Task: estimate the SevenNet-l3i5 (machine-learned potential) result for BaSc2HfO6 (space group R32, #155).
Answer: volume of the unit cell (hexagonal axes) 405.7 Å³ and number of formula units Z 3

Q: What does SevenNet-l3i5 (machine-learned potential) give for Ti5VFe6 (space group Immm)?
A: The unit-cell volume (24 atoms) is 307.7 Å³ and the volume per atom is 12.82 Å³.

Q: What does PET-OMat-S (machine-learned potential) give for In8P5As3 (space group Pm, #6)?
A: The conventional cell volume is 441.7 Å³ and the number of formula units Z is 1.

Q: What does DFT (PBEsol) give for Sc4SbTeSe2 (space group P2/m, #10)?
A: The unit-cell volume (8 atoms) is 175.3 Å³.